Calculated properties

crystal, space group, case, method, result
Pnna SnWO4(010) on P63mc ZnO(11-20), -, -, r2SCAN+rVV10 with HSE06 band edges, VBO (film relative to the substrate) 0.847 eV; CBO (film relative to the substrate) 0.103 eV
Mg2Zn4Se4TeS, #8, -, r2SCAN meta-GGA, cell volume per atom 24 A^3/atom
AuSiP, #160, -, r2SCAN meta-GGA, bulk modulus 88 GPa
La2Cu3InAl4, P-4m2, -, r2SCAN meta-GGA, In 5s electron count per atom (filled states) 1.0; centroid of the occupied In 5s PDOS (EF = 0) -6.41 eV; In 5p electron count per atom (filled states) 2.4; centroid of the occupied In 5p PDOS (EF = 0) -3.15 eV; Al 3p electron count per atom (filled states) 2.3; centroid of the occupied Al 3p PDOS (EF = 0) -2.59 eV
NdLiGeO4, #60, -, r2SCAN meta-GGA, NN Ge–O separation 1.75 Å; NN Li–O separation 1.99 Å; NN Nd–O separation 2.37 Å
In2S2Te, I41md, -, HSE06 hybrid DFT, cell volume per atom 33 A^3/atom
SnMg2SiAs4, #82, "Sb-on-Sn substitution, in the growth that favours it most", r2SCAN+rVV10 with HSE06 band edges, "formation energy (charge +1, Fermi level at VBM) -0.14 eV; formation energy (charge 0, Fermi level at VBM) 1.16 eV; formation energy (charge -1, Fermi level at VBM) 2.84 eV"
InAu4Sb, #8, -, r2SCAN meta-GGA, hyperbolic bandwidth 0.00 eV; average imaginary part of the interband relative permittivity (800–2500 nm) 46